Simulation summary

| Crystal | Symmetry | System | Method | Frequency of the lowest Γ-point optical mode (negative values denote imaginary frequencies) [cm-1] |
|---|---|---|---|---|
| Be2Cd2STe3 | Pmm2 | on the lattice of Be2Hg2STe3 | HISS | 32.95 |